With r2SCAN+rVV10, we obtain for In2Rb6NHS5 (space group P1, No. 1) a cell volume of 430.4 Å³ and a number of formula units Z of 1. Calculations on AlInLi2S2TeSe (space group P1, No. 1) with PET-MAD-S 1.6 (machine-learned potential) yield a cell volume of 587.9 Å³ and a number of formula units Z of 3.